First-principles data

DFT-PBEsol gives MnP-type vanadium monosulfide a unit cell volume (Z = 4) of 103.9 Å³.
DFT-PBEsol predicts that AgAu6In2 intermetallic [No. 12] has a unit cell volume of 321.5 Å³ and a number of formula units Z of 2.